DFT results

Formula, Symmetry, Case, Method, Result
CaYCuSe3, Cmcm, "(011) facet, terminated by Cu over Se, from the bulk band edges", r²SCAN, surface electron affinity χ 4.4 eV
Fe4Pd5, P63/mcm, -, r²SCAN, average atomic basin volume of iron from Bader analysis 11.1 Å³; average atomic basin volume of palladium from Bader analysis 16.5 Å³